crystal & space group & method & real dielectric function ε1(633 nm) & imaginary part of the relative permittivity at 633 nm \\
\hline
intermetallic Zn₁₂Bi & I4/mmm & r2SCAN & -40 & 28 \\
intermetallic Y₅Ru₄Cu & P4/mmm & r2SCAN & -0.43 & 14 \\
intermetallic CaMg₂Sn₂ & P4/nmm & r2SCAN & 14 & 19 \\
intermetallic SrCa₂Mg₃ & P4/mmm & r2SCAN & -5.5 & 10 \\
CdAg₂GeO₄ & I-4 & r2SCAN & 5.6 & 1.0 \\
Ti2AlO & P63/mmc & r2SCAN & 10 & 22 \\
CaCu5-type Fe₅Gd & - & r2SCAN & -0.34 & 20 \\
Li₄YbB₂O₆ & Pnnm & r2SCAN & 3.0 & 1.1 \\
molybdenum nickel phosphide (MoNiP₂) & Pnma & r2SCAN & 11 & 21 \\
intermetallic CaAu₄Zn₂Sn & R-3m & r2SCAN & -15 & 22 \\
niobium vanadium selenide (NbVSe₄) & P-6m2 & r²SCAN+rVV10 & 10 & 10 \\
Ba3Pd4P4 & Pmmm & r2SCAN & 3.7 & 7.2 \\
intermetallic CaMg₂Au₂Al₂ & R-3m & r2SCAN & -6.1 & 6.8 \\
SrSi6 & Cmcm & r2SCAN & 14 & 10 \\
zirconium titanium oxide (Zr₆Ti₁₂O) & R-3m & r2SCAN & -0.92 & 29 \\
intermetallic SrRhZn₃ & C2/m & r2SCAN & -6.8 & 12 \\